Compound	Space group	Method	Result
rhombohedral Cd2MnPuO6	R-3, no. 148	r²SCAN+U	magnetization 0.65 T
Ag3SnCl8	C222	r²SCAN+rVV10	magnetization 0.009 T; spin polarization at EF -60 %